{"formula": "Pt₂TeSe", "sg": "R3m", "xc": "r2SCAN+rVV10", "heat of formation [eV atom⁻¹]": -0.33}
{"formula": "W3MoSe5Te3", "sg": "Pm", "case": "+3.6% shear strain between [010] and [001]", "xc": "PBE+D3(BJ)", "remark": "doubtful", "m_e* [m₀]": 0.53}
{"formula": "Rb₂BrF₃", "sg": "C2/m", "xc": "r2SCAN+rVV10", "mass density [g/cm^3]": 3.75, "formation energy with respect to competing phases [meV per atom]": 20, "cohesive energy [eV atom⁻¹]": 3.19}
{"formula": "ScAgSe₂", "sg": "P3̄m1", "xc": "DD-r2SCANH with spin-orbit coupling", "bandgap difference (lowest direct − fundamental, DD-r2SCANH) [eV]": 0.70}